DFT results

At the full matrix elements in PBEsol, on HSE06's bands level, ilmenite-type ZnGeO3 shows a full-matrix-element electron mobility of 270 cm2/V·s.
At the r²SCAN level, Mn substituting for Ti in TiNi3Ge2 (P63/mmc) (1 in 6) shows a density of states within about 0.4 eV of the Fermi energy of 0.656 states/eV per atom, a spin polarization near the Fermi level of -4.10 %, a net spin magnetization integrated over the cell of 4.811 Bohr magnetons and a maximum local spin moment of 3.989 Bohr magnetons.
At the r²SCAN level, cubic Au3Ho3Sb4 (I-43d) (at 300 K) shows a frequency below which phonons contribute 50% of κL in 100 nm grains of 32 cm-1 and a frequency below which phonons contribute 90% of κL in 100 nm grains of 89 cm-1.
At the r²SCAN level, tetragonal Ga3Ni12Fe (P4/mmm) shows a local magnetic moment on Fe of 3.20 Bohr magnetons.
According to r²SCAN, monoclinic PtCa5 (C2/m) has a local magnetic moment on Pt of -0.07 Bohr magnetons.
According to r²SCAN+rVV10, monoclinic SnSb7 (Pm) has an elastic tensor component C44 of 31.6 GPa, an elastic tensor component C55 of 19.5 GPa, an elastic tensor component C66 of 18.5 GPa, an elastic tensor component C15 of 17.1 GPa, an elastic tensor component C25 of 5.7 GPa and an elastic tensor component C35 of 6.2 GPa.
According to r²SCAN, monoclinic FrF5 (C2/c) has a splitting of the top two valence bands of 0.00 eV.
According to r²SCAN, Sn4Si9C (Cm) has an E_form of 0.25 eV/atom.
At the MACE-MPA-0 (machine-learned potential) level, beta-WP2 (+2.25% shear strain between [001] and [100]) shows a strain energy Es of 3.413 meV/atom and a shear component of the stress tensor of 3.312 GPa.
At the r²SCAN+SOC level, orthorhombic IrNbSi (Pnma) (remark: The undoped crystal's own electrons and holes change the coefficient by 10 μV/K or more up to 10²¹ per cm³ at 300 K, up to 10²¹ at 600 K and up to 10²¹ at 900 K, and the second set's often at heavier doping and lower temperature too. Those values, of which some even have their sign reversed, hang on the overlap, and on giving electrons and holes the same relaxation time. HSE06 gives these bands no gap) shows a Seebeck coefficient S (undoped, DOS scattering, 300 K) of 3 uV/K, a Seebeck coefficient S (undoped, DOS scattering, 600 K) of 1 uV/K and a Seebeck coefficient S (undoped, DOS scattering, 900 K) of 1 uV/K.
At the HSE06 level, Mo on As's site in SrAs2O6 (P-31m) shows a (+1/0) thermodynamic transition level above the valence band edge of 2.75 eV and a (+1/0) thermodynamic transition level below the conduction band edge of 2.84 eV.
At the r²SCAN level, hexagonal PdIr2Mg3Y3 (P-62m) shows an elastic tensor component C11 of 129 GPa, an elastic tensor component C12 of 66.9 GPa, an elastic tensor component C13 of 76.7 GPa, an elastic tensor component C33 of 123 GPa and an elastic tensor component C44 of 44.6 GPa.